DFT results

When Pd6BeSb2 (P-62m) is calculated with r2SCAN, the Pd 4d partial density of states at the Fermi level per eV per Pd atom is 0.17, the Sb 5s partial density of states at the Fermi level per eV per Sb atom is 0.070 and the Sb 5p partial density of states at the Fermi level per eV per Sb atom is 0.32.
We ran revTPSS on Ca2PbBr6 (C2/m) (remark: doubtful: it includes the strain energy of another functional's geometry) and found that its formation energy per atom is -1.80 eV/atom.
We ran SevenNet-0 (machine-learned potential) on MnFe2Pt2Pd5 (P4mm) (-2.4% biaxial strain in the (001) plane) and found that its mean atomic volume is 13.9 Å^3/atom.
We ran r2SCAN on Ba2Pt2Ag (Immm) and found that its formation energy per atom is -0.69 eV/atom.
We ran HSE06 on ZnMn4S8 (F-43m) and found that its calculated bandgap E_g for a single spin orientation is 2.19 eV.
When FeSi4As4 (P1) is calculated with r2SCAN, the hole effective mass at 16° from [1−10] is 1.3 m0, the hole effective mass at 5° from [011] is 2.6 m0 and the hole effective mass at 25° from [11−1] is 4.0 m0.
We ran r2SCAN on CeScO2Se (P4mm) and found that its occupation n_5d per Ce atom is 1.3, its mean energy of the filled cerium 5d states measured from the valence band edge is -4.80 eV, its occupation n_4f per Ce atom is 1.2, its mean energy of the filled cerium 4f states measured from the valence band edge is -0.46 eV, its occupation n_3d per Sc atom is 1.2 and its mean energy of the filled scandium 3d states measured from the valence band edge is -5.03 eV.
When MgSiAs2 (100) [I-42d]/HfO2 (111) [Fm-3m] is calculated with r2SCAN+rVV10 with HSE06 band edges, the band offset VBM(MgSiAs2) − VBM(HfO2) is 3.48 eV and the band offset CBM(MgSiAs2) − CBM(HfO2) is -0.19 eV.
We ran r2SCAN with HSE06 band edges on a native Sr interstitial (Sr_i) in SrAl2S4 (Fddd) (in the growth that favours it most) (remark: further charges may be stable) and found that its E_form at the VBM (q = +2) is -3.40 eV and its E_form at the VBM (q = +1) is 0.18 eV.
We ran LDA on the KO (110) surface (Cmce) (7.2 Å film) and found that its calculated E_gap is 1.20 eV.
We ran HSE06+D3 on PSF3 (Pmn21) (at 1.5 GPa) and found that its frequency of the lowest Γ-point optical mode (negative values denote imaginary frequencies) is 51.90 cm^-1.
When Sr3Ga4O9 (P-1) is calculated with r2SCAN, the shear modulus G is 31.7 GPa, the Young's modulus E is 84.1 GPa, the Poisson's ratio is 0.33, the crystal density is 4.70 g/cc, the hydrostatic bulk modulus is 80.3 GPa and the universal anisotropy index A^U is 0.94.
When FrNiI3 (P63/mmc) is calculated with HSE06, the largest sphere-integrated Ni moment magnitude is 1.56 Bohr magnetons.
We ran HSE06 on CaV2O6 (C2/m) and found that its calculated E_gap is 4.51 eV.
We ran r2SCAN+rVV10 on the (110) surface of Tl2Sn2S3 (C2/c) and found that its surface energy is 0.29 J m⁻².
We ran HSE06 on TaNb3C4 (I4/mmm) and found that its calculated E_gap is 0.00 eV.